Calculated properties

Formula, Symmetry, Functional, Result
TiNb2O5, P63/mmc, r²SCAN+U, volume of the conventional unit cell 190.2 Å³; number of formula units Z 2; volume per atom 11.89 Å³
AlB3P4, "R3m, #160", SevenNet-0 (machine-learned potential), "volume of the conventional unit cell (hexagonal axes, Z = 3) 324.0 Å³; volume per atom 13.50 Å³"
BeZnS2, "P-4m2, #115", PET-OMat-S (machine-learned potential), volume of the conventional unit cell (4 atoms) 68.78 Å³
V10Mo, "C2/m, #12", MACE-MPA-0 (machine-learned potential), volume of the conventional unit cell (Z = 2) 297.3 Å³